DFT results

amorphous lanthanum yttrium barium silicon oxynitride (Y/(La+Y+Ba+Si) = 0.17, Ba/(La+Y+Ba+Si) = 0.14, Si/(La+Y+Ba+Si) = 0.14, N/(N+O) = 0.44) by r²SCAN (remark: a learned potential made the glass) => low-frequency dielectric constant 23.258
potassium tetrafluoroargentate(II) (K2AgF4) (P21/c, no. 14), (010) facet, terminated by F over K, from the bulk band edges by r²SCAN => E_vac − E_CBM 4.1 eV
BaV2TeO8 (P21/c), F on O's site, site 4e at 0.37 0.54 0.95 by r2SCAN with HSE06 band edges => transition level ε(+/0) measured from the VBM 2.27 eV, transition level ε(+/0) measured down from the CBM 1.61 eV
NiMn(PO4)2 (P21/m, no. 11) by r2SCAN+U => electron effective mass along the b axis 0.96 m0, me* along a 7.0 m0
Lu3Pd6AgAu2 (C2/m, no. 12) by PET-OMat-S (machine-learned potential) => incompressibility 129 GPa
CrFe2Rh (Pmm2) by r²SCAN => resistivity–mean free path product along the worst axis 15.8 ×10⁻¹⁶ Ω m², degree of transport spin polarisation 4 %
Rh2MnSb (I4/mmm) by r²SCAN => Rh 4d PDOS per atom integrated over occupied states 8.5, centre of gravity of the occupied Rh 4d states with respect to the Fermi energy -2.98 eV, Mn 3d PDOS per atom integrated over occupied states 5.6, centre of gravity of the occupied Mn 3d states with respect to the Fermi energy -3.19 eV, Sb 5s PDOS per atom integrated over occupied states 1.5, centre of gravity of the occupied Sb 5s states with respect to the Fermi energy -11.24 eV
BaAl2Ge2O8 feldspar, Tb substitutional on Ba, in the growth that favours it most by r2SCAN with HSE06 band edges => formation energy at the VBM for charge state -1 7.27 eV
Cr7Ga3 (C2/m, no. 12), +3% uniaxial strain along [010] by GGA-PBEsol (remark: doubtful) => atomic volume 13 Å³/atom
Cu6FeTiSe8 (P-42m) by r²SCAN => g(EF) 0.44 per eV per atom
MgHg3Te4 (I-42m, no. 121), conduction electrons by HSE06 + spin-orbit coupling => largest ratio of power factor to scattering time at 300 K 0.87 ×10¹⁰ W/(m K² s), largest ratio of power factor to scattering time at 600 K 2.4 ×10¹⁰ W/(m K² s), largest ratio of power factor to scattering time at 900 K 4.5 ×10¹⁰ W/(m K² s)
TlPu(AsO4)2 (C2/m, no. 12) by r2SCAN+U => Pu 5f PDOS per atom integrated over occupied states 4.6, occupied Pu 5f band centre relative to the VBM -2.15 eV, As 4s PDOS per atom integrated over occupied states 0.5, occupied As 4s band centre relative to the VBM -8.36 eV, As 4p PDOS per atom integrated over occupied states 1.2, occupied As 4p band centre relative to the VBM -4.65 eV
GaGeTe (R-3m), at 300 K by r2SCAN+rVV10 => median vg (heat carriers, lowest-κ direction) 1.0 km s⁻¹, median relaxation time τ of the heat carriers in the most thermally resistive direction 120 ps
Sc2TeSe2 (Immm) by r2SCAN + spin-orbit coupling (remark: The undoped crystal's own electrons and holes change the coefficient by 10 μV/K or more up to 10¹⁸ per cm³ at 900 K, and the second set's often at heavier doping and lower temperature too. Those values hang on the gap, and on giving electrons and holes the same relaxation time. r2SCAN usually makes a gap too narrow. HSE06 gives these bands a gap of 1.16 eV) => undoped electrical conductivity over relaxation time along the a axis at 600 K 0.0042 ×10¹⁸ per Ω m s, undoped electrical conductivity over relaxation time along the a axis at 900 K 0.091 ×10¹⁸ per Ω m s, σb/τ (undoped, 600 K) 0.0023 ×10¹⁸ per Ω m s, σb/τ (undoped, 900 K) 0.053 ×10¹⁸ per Ω m s, intrinsic c-axis conductivity normalised by the relaxation time τ at 600 K 0.0025 ×10¹⁸ per Ω m s, intrinsic c-axis conductivity normalised by the relaxation time τ at 900 K 0.061 ×10¹⁸ per Ω m s
CaPd2Ga2 (P4/nmm) by r²SCAN => incompressibility 94 GPa
BiMnFeCmO6 (P21, no. 4) by r2SCAN+U => formation energy relative to the convex hull 69 meV per atom, density 9.34 g/cc, total magnetization 0.00 μB per formula unit, formation energy E_f calculated with spin–orbit coupling (SOC) -2.093 eV atom⁻¹
NaNO3 (11-20)/NaLuS2 (10-14) interface by r2SCAN+rVV10 => separation work 0.572 J/m², shortest interatomic distance across the interface 2.35 Å, interfacial dipole -0.632 eV
BiOBr monolayer in contact with VS2 by r2SCAN+rVV10 => unrelaxed work of separation W_sep 0.252 J/m², vertical separation dz at the interface 3.24 Å, work function Φ of the contact 5.67 eV
YBiO3 (Ibca, no. 73), no spin by r²SCAN => E_f -2.5 eV atom⁻¹
tantalum monophosphide (TaP) (I41md, no. 109), -1.6% biaxial strain in the (001) plane by r²SCAN => out-of-plane strain ε⊥ for the (001) orientation 1.516 %
NiSi2O6 (P42/mnm, no. 136) by r²SCAN => incompressibility 289 GPa
C13H17BO3 (P-1, no. 2) by r2SCAN+rVV10 => formation energy relative to the convex hull 165 meV per atom, atomization energy per atom 4.86 eV atom⁻¹, density 1.26 g/cc
Li8N2Te (I41md, no. 109), Te monovacancy by r2SCAN with HSE06 band edges => number of unpaired electrons (q = +2) 0.00, number of unpaired electrons (q = +1) 1, number of unpaired electrons (q = 0) 0.00, number of unpaired electrons (q = -1) 1, number of unpaired electrons (q = -2) 0.00
Fm-3m Li2Te(110) on Fm-3m CrN(100) by r2SCAN+rVV10 with HSE06 band edges => VBO (film relative to the substrate) -0.35 eV, CBO (film relative to the substrate) 0.95 eV